Cu<sub>2</sub>O<sub>3</sub>Pb [Cmmm, No. 65], using the BaCu<sub>2</sub>O<sub>3</sub> cell parameters
functional: HSE06 hybrid DFT
density of states within about 0.2 eV of the Fermi level: 0.226 states/eV per atom

thenardite (Na<sub>2</sub>O<sub>4</sub>S)
functional: r2SCAN meta-GGA
gap slope with pressure: 104 meV/GPa
calculated gap slope with log volume: -4.89 eV
calculated least direct gap slope with log volume: -5.13 eV
hydrostatic bulk modulus: 47.3 GPa
expt.: bulk modulus = 43.4 GPa (thenardite, single crystal, 298 K, adiabatic)

InRh<sub>6</sub>Y<sub>12</sub> [Im-3, No. 204]
functional: r2SCAN meta-GGA
field gradient Vzz (Y): 3.81 ×10²¹ V/m²
field gradient's asymmetry (Y): 0.68
field gradient Vzz (Rh): -6.49 ×10²¹ V/m²
field gradient's asymmetry (Rh): 0.68
field gradient Vzz (In): 0.00 ×10²¹ V/m²

bcc radium(100) on a fcc thorium(100) substrate
functional: r2SCAN+rVV10
work of separation: 0.84 J/m²
shortest distance across: 3.58 Å
contact potential: -1.21 eV

PtU [Cmcm, No. 63], +1.2% (001) biaxial strain
functional: PBEsol+SOC
remark: doubtful
density of states within about 0.2 eV of the Fermi level: 2.395 states/eV per atom
largest orbital moment on one atom, in size: 0.518 μB

Ba<sub>7</sub>O<sub>6</sub> [P-3m1, No. 164], spin-orbit: if heavy
functional: r2SCAN with the coupling to phonons
Sommerfeld coefficient γ in r2SCAN, with any correction for spin-orbit coupling: 8.66 mJ/(mol K²)

K<sub>3</sub>O<sub>4</sub>Pt<sub>2</sub> [Cmcm, No. 63]
functional: r2SCAN meta-GGA
nearest neighbours (Pt–O): 2.00 Å
nearest neighbours (K–O): 2.65 Å

ordered AlP<sub>0.5</sub>As<sub>0.5</sub>(1 0 0) slab [Pca2<sub>1</sub>, No. 29], 13.6 Å thick layer
functional: SCAN
remark: doubtful: it includes the strain energy of another functional's geometry
surface energy: 0.73 J/m2

Rh6Ge2Si [P-62m]
functional: r2SCAN meta-GGA
electrons per atom (filled shells, Si 3p): 2.6
band centre from the Fermi level (filled shells, Si 3p): -4.74 eV

Au<sub>2</sub>BaS<sub>3</sub>SeSi [P1, No. 1]
functional: r2SCAN+rVV10
bulk modulus: 37 GPa

C<sub>12</sub>H<sub>8</sub>Br<sub>2</sub>N<sub>2</sub>O<sub>2</sub>Ru [Pc, No. 7]
functional: r2SCAN+rVV10
volume: 12.8 Å³/atom

tetrabasic lead sulfate (O<sub>8</sub>Pb<sub>5</sub>S), Pb<sub>i</sub>
functional: r2SCAN with HSE06 band edges
remark: further charges may be stable
transition level above valence band (+2/0): 2.41 eV
transition level below conduction band (+2/0): 1.04 eV